First-principles data

tetragonal AsCaPd₂Si in I4mm was studied in r²SCAN, where its resistivity times mean free path along worst axis equals 18.3 ×10⁻¹⁶ Ω m².